DFT results

formula & symmetry & case & method & remark & result & measured \\
\hline
KIBr2 & R-3m, rhombohedral & - & PBEsol & doubtful: two programs disagree under PBEsol & minimum optical phonon frequency ω_min at the Γ point (imaginary modes negative) 30.54 cm⁻¹ & - \\
titanium tin oxide Ti2SnO6 & P21/c, monoclinic & - & HSE06 & - & calculated minimum direct band gap 3.34 eV & - \\
Cu3AsS4 & P-43m & - & r2SCAN & - & rigidity modulus 31 GPa; elastic modulus 83 GPa & Cu3AsS4 (phase not stated): shear modulus = 47.5 GPa (298 K, ultrasound), Young's modulus = 132 GPa (298 K) \\
rubidium potassium rhodium chloride RbKRhCl6 & P312, trigonal & - & r2SCAN+rVV10 shifted to the HSE06 gap & - & long-wavelength refractive index 1.90; high-frequency dielectric constant 3.61; n at 589 nm 2.80; long-wavelength Δn 0.089; birefringence at 589 nm 1.999; energy at which direct absorption first reaches 1 per micrometre 1.59 eV & - \\
GdWO4I & C2/m, monoclinic & - & r2SCAN & - & net magnetization 1.0 μB/atom & - \\
tungsten tin platinum sulfide WSnPtS6 & Cm, monoclinic & - & rVV10 & - & B0 36 GPa & - \\
Mo2Mn3Fe & P63/mmc & - & r2SCAN & - & spectral reflectance R(λ) at 450 nm 61 %; spectral reflectance R(λ) at 550 nm 63 %; spectral reflectance R(λ) at 633 nm 62 %; spectral reflectance R(λ) at 650 nm 62 % & - \\
AgBSe2 (010) surface & C2/c, monoclinic & top layer 2 Se, then Ag, from the bulk band edges & HSE06 & - & surface ionization potential 5.6 eV & - \\
lithium arsenide LiAs & P21/c, monoclinic & - & r2SCAN & - & elastic constant C44 19.5 GPa; elastic constant C55 15.6 GPa; elastic constant C66 24.1 GPa; elastic constant C15 3.0 GPa; elastic constant C25 3.7 GPa; elastic constant C35 8.0 GPa & - \\
LaCuAu2 intermetallic & I4/mmm, tetragonal & - & PET-OMat-S (machine-learned potential) & - & minimum optical phonon frequency ω_min at the Γ point (imaginary modes negative) 45.16 cm⁻¹ & - \\
calcium cobalt osmium oxide Ca2CoOsO6 & I4/m, tetragonal & - & PBEsol & without LO-TO splitting & highest phonon wavenumber at q = 0 (without LO–TO splitting) 693 cm⁻¹ & - \\
K2NaLiCu4Se4 & C2/m, monoclinic & - & PBEsol & doubtful: the gap is so narrow that the bands may be inverted & CBM effective mass 0.05 m_e & - \\